We ran PBEsol on wurtzite BSb and found that its atomic volume is 17.7 Å^3/atom.
When KLiPuO3 (potassium lithium plutonium oxide) (No. 11) is calculated with r2SCAN+U, the atomic volume is 16.0 Å^3/atom.
We ran r²SCAN on KLi4AlO4 (P21/c) and found that its m_e* at 6° from c is 0.60 m_0 and its electron mass transverse to that direction is 0.55 m_0.
When LaSc2Al3 (P4/mmm) is calculated with rMS-RPBEl, the electronic density of states near the Fermi level (within about 0.2 eV) is 0.480 states/eV per atom.
We ran rVV10 on the point defect Pb(W) (site 2 of 2) in monoclinic O3W (No. 14) (1 out of 8) (remark: doubtful: the moment doesn't fit the electron count, so bands are partly filled on this k-mesh) and found that its calculated widest DOS gap near the Fermi level E_F is 1.492 eV and its calculated gap between the highest occupied and lowest unoccupied levels is 0.000 eV. When undoped O3W (P21/c) is measured, the band gap is 2.7 eV.
When nickel germanide (001)/cobalt sulfarsenide (010) is calculated with r2SCAN+rVV10 with HSE06 band edges (remark: this method failed a lab check: a barrier's change between two metals on one substrate), the electron barrier height is 0.75 eV and the hole barrier height is 1.03 eV.
We ran DD-r2SCANH with spin-orbit coupling on Ag4CuI5 (C2/m) and found that its calculated band gap E_g is 2.84 eV.
When the point defect H(i) in Cd4SeTe3 (No. 215) (at the chemical potential limit most favorable to the defect) is calculated with r2SCAN+rVV10 with HSE06 band edges, the defect formation energy at mid-gap is 1.52 eV.
When SrZnIn4 (Cmcm) is calculated with r²SCAN, the ε″ (interband, 3 eV) is 11 and the ε″ (interband, 5 eV) is 2.8.
When LaCm4N5 (I4) is calculated with r²SCAN, the magnetic moment at the La site is 0.06 μ_B and the Cm magnetic moment is 6.41 μ_B.
When Ga3P2Se (No. 71) is calculated with PET-OMat-S (machine-learned potential), the lowest ω_opt(Γ) (< 0 if imaginary) is -30.89 cm-1.
We ran r2SCAN+rVV10 on C10H10Cl6N2Pt (Ibam) and found that its atomic volume is 12.3 Å^3/atom.
We ran r2SCAN+rVV10 on C2H8Cl3CuN (No. 2) and found that its elastic tensor component C11 is 18.4 GPa, its elastic tensor component C12 is 12.4 GPa, its elastic tensor component C13 is 9.7 GPa, its elastic tensor component C22 is 25.6 GPa, its elastic tensor component C23 is 10.4 GPa and its elastic tensor component C33 is 29.1 GPa.
We ran r2SCAN+rVV10 on AuBaNaS4Sn (No. 82) and found that its convex hull distance ΔE_hull is 79 meV per atom, its cohesion energy is 3.95 eV/atom, its mass per unit volume is 4.99 g/cm3 and its DFT+SOC formation energy is -1.072 eV/atom.
We ran r2SCAN+rVV10 on a self-trapped electron in Ca2BiF (P21/c) (remark: no self-trapped carrier was found) and found that its polaron stabilization energy is 0.00 eV.
When the point defect N(O) in sillenite Bi12GeO20 (crystallographic site 8c, frac. coords. [0.3, 0.3, 0.3]) is calculated with HSE06 (remark: further charges may be stable), the E(+3/+2) - E_VBM is 1.28 eV, the E_CBM - E(+3/+2) is 2.34 eV, the E(+2/-1) - E_VBM is 1.31 eV and the E_CBM - E(+2/-1) is 2.31 eV.
When the point defect Si(N) in CCl2N2Sr2 (No. 12) (at the chemical potential limit most favorable to the defect) is calculated with r2SCAN with HSE06 band edges (remark: further charges may be stable), the formation energy in the +1 charge state with the Fermi level at the valence band maximum is 2.79 eV, the formation energy in the 0 charge state with the Fermi level at the valence band maximum is 4.61 eV and the formation energy in the -1 charge state with the Fermi level at the valence band maximum is 8.03 eV.
We ran r2SCAN+rVV10 on Cs2ErInBr6 (cesium erbium indium bromide) (No. 15) and found that its atomic volume is 36.9 Å^3/atom.
We ran r²SCAN on intermetallic Ni2InGa (No. 123) and found that its atomic volume is 13.5 Å^3/atom.
When the (10-12) surface of AcNO4 (No. 190) is calculated with HSE06, with the vacuum from r2SCAN, the HSE06 E_vac − E_VBM at the most stable surface is 6.08 eV.
We ran PET-MAD-S 1.6 (machine-learned potential) on the (0 0 1) surface of intermetallic Mg3RhGa2 (No. 71) (film thickness 7.7 Å) and found that its surface energy per unit area is 0.75 J m-2.
When V5Te8 (vanadium telluride) (No. 12) is calculated with r2SCAN+rVV10, the mass per unit volume is 6.57 g/cm3, the decomposition energy (negative if stable) is 18 meV per atom, the cohesion energy is 3.99 eV/atom and the density of states at the Fermi level is 0.39 per eV per atom.
When C24H32Cl2N8O2Pt (No. 2) is calculated with r2SCAN+rVV10, the electron density-of-states effective mass is 3.5 m_0, the effective density of states in the conduction band at 300 K is 1.7e+20 per cm³, the energy offset of the second conduction band from the first is 0.28 eV, the hole mass is 16 m_0, the hole density-of-states effective mass is 8.3 m_0 and the 300 K effective density of valence-band states N_V is 6e+20 per cm³.
We ran r2SCAN+rVV10 on C6H8CdN6O6 (No. 14) and found that its n(Cd 4d) per atom summed over filled states is 10, its centre of gravity of the occupied Cd 4d states with respect to the top of the valence band is -5.60 eV, its n(C 2p) per atom summed over filled states is 2.2, its centre of gravity of the occupied C 2p states with respect to the top of the valence band is -5.28 eV, its n(O 2p) per atom summed over filled states is 4.9 and its centre of gravity of the occupied O 2p states with respect to the top of the valence band is -2.87 eV.